First-principles data

formula & space group & method & states at the Fermi level [per eV per atom] \\
\hline
Ti3Mo3Sb2 & R32 & r2SCAN & 0.48 \\
Mn$_2$NiRhN & P4/mmm & r2SCAN & 0.44 \\
Cu$_{11}$Ga$_3$ & Amm2 & r2SCAN & 0.30 \\
NbVB$_4$ & P6/mmm & r2SCAN & 0.37 \\